Computed values

Meep, on r2SCAN run on Re₄TiN₃ (P6₃/mmc) finished: 365 nm extinction ratio as a wire-grid polarizer = 44.6 dB, wire-grid polarizer transmittance at 365 nm = 61 %
Meep, on r2SCAN run on Tc₃O₈ (Pmma), gap: HSE06, wavelength: 365, period: 100, width: 30, height: 150 finished: 365 nm extinction ratio as a wire-grid polarizer = 19.5 dB, wire-grid polarizer transmittance at 365 nm = 68 %